Simulation summary

## fcc Cu
PET-OMAD-S (machine-learned potential) results
unit cell volume: 45.27 Å³
number of atoms in the cell: 4

## (NO2)NO2Cl2F4 in P1
r2SCAN+D4 results
unit cell volume (Z = 1): 192.1 Å³

## InRuO4 in P2/c, no. 13
HSE06 results
remark: not the ground state
unit cell volume: 138.7 Å³
number of formula units Z: 2

## double perovskite LuBa2SbO6
PBEsol results
unit cell volume (40 atoms): 580.3 Å³

## AlPt2 in C2/m, no. 12
PBE results
unit cell volume (Z = 4): 180.8 Å³

## AlNaGe in P4/nmm, no. 129
r²SCAN results
unit cell volume: 126.4 Å³
number of atoms in the cell: 6

## Be2C in P63mc, no. 186
r2SCANh results
unit cell volume: 83.52 Å³
number of atoms in the cell: 12

## Al2Co in C2/m, no. 12
r²SCAN results
unit cell volume (12 atoms): 157.9 Å³
volume per atom: 13.16 Å³

## V4NiCoO12 in C2, no. 5
PBE+U results
unit cell volume: 503.3 Å³
number of formula units Z: 2

## MnRb6Se4 in P63mc, no. 186
r2SCAN+rVV10 results
unit cell volume: 791.6 Å³
number of formula units Z: 2
volume per atom: 35.98 Å³

## PdFe2Br8 in C2/m, no. 12
r2SCAN+U+rVV10 results
unit cell volume (22 atoms): 675.0 Å³

## GaInS3 in C2/m, no. 12
PBEsol results
unit cell volume: 420.2 Å³
number of formula units Z: 4

## CdCa2GeO5 in Pmm2, no. 25
r²SCAN results
unit cell volume (9 atoms): 179.7 Å³

## ThTe2I2 in C2/m, no. 12
r2SCAN+rVV10 results
unit cell volume: 802.0 Å³
number of atoms in the cell: 20

## ordered Zr0.75Ti0.25Sb in P3m1, no. 156
MACE-MPA-0 (machine-learned potential) results
unit cell volume: 190.7 Å³
number of atoms in the cell: 8

## carobbiite (KF)
SCAN results
unit cell volume (Z = 4): 147.6 Å³

## Nb2SnPb3O9 in P-3m1, no. 164
PBEsol results
unit cell volume: 226.3 Å³
number of atoms in the cell: 15

## PbCdGeO4 in Pmc21, no. 26
PBEsol results
unit cell volume (Z = 2): 193.7 Å³
volume per atom: 13.84 Å³

## TlMnNb6 in Pm-3, no. 200
HSE06 results
unit cell volume: 138.3 Å³
number of formula units Z: 1

## Y3Rh4Si4 in I-43m
r²SCAN results
unit cell volume: 402.8 Å³
number of atoms in the cell: 22
volume per atom: 18.31 Å³

## SnCl3Br in Pmn21, no. 31
MACE-MPA-0+D3(BJ) (machine-learned potential) results
unit cell volume: 350.7 Å³
number of formula units Z: 2

## Cr2Cs2O7 in P-1, no. 2
r²SCAN results
unit cell volume (22 atoms): 444.0 Å³

## Zr2Co2Ni in Immm
PET-OMat-S (machine-learned potential) results
unit cell volume: 151.3 Å³
number of atoms in the cell: 10

## PdPt3 in P63/mmc, no. 194
r²SCAN results
unit cell volume (Z = 2): 122.1 Å³

## Hg2MgRbCsTe4 in Ima2, no. 46
r2SCAN+rVV10 results
unit cell volume (36 atoms): 1337 Å³

## PbSnTi2Ta4 in C2, no. 5
SevenNet-0 (machine-learned potential) results
unit cell volume: 603.9 Å³
number of formula units Z: 4
volume per atom: 18.87 Å³

## RbLiZnSe2 in I-4m2
HSE06 results
unit cell volume (Z = 2): 247.5 Å³

## Zn12W in Im-3, no. 204
PBEsol results
unit cell volume (26 atoms): 388.3 Å³

## Zn4O3S in Pmn21, no. 31
r²SCAN results
unit cell volume (16 atoms): 215.4 Å³

## ordered Mg0.25Zn0.75O in Imm2, no. 44
SevenNet-0 (machine-learned potential) results
unit cell volume (16 atoms): 188.2 Å³

## InAtBr2 in C2/m, no. 12
r2SCAN+rVV10 results
unit cell volume: 559.2 Å³
number of atoms in the cell: 16

## Pd7Ge2Si2 in P3m1, no. 156
PBEsol results
unit cell volume: 169.7 Å³
number of formula units Z: 1
volume per atom: 15.43 Å³